Calculated properties

tetragonal Ga2Sc2Gd2O in I4/mmm, No. 139 | r2SCAN | minimum Sc–O interatomic distance 2.15 Å | minimum Gd–O interatomic distance 2.65 Å | minimum Sc–Ga interatomic distance 2.92 Å
hexagonal MnScSi in P-62m, No. 189 | r2SCAN | minimum Mn–Si interatomic distance 2.52 Å | minimum Sc–Si interatomic distance 2.78 Å
rhombohedral Ru3ScBa4O12 in R-3m, No. 166 | r2SCAN | minimum Ru–O interatomic distance 1.94 Å | minimum Sc–O interatomic distance 2.09 Å | minimum Ba–O interatomic distance 2.84 Å
Cs2RbV3F12 in P-1 | r²SCAN+U | minimum V–F interatomic distance 1.87 Å | minimum Rb–F interatomic distance 2.77 Å | minimum Cs–F interatomic distance 2.91 Å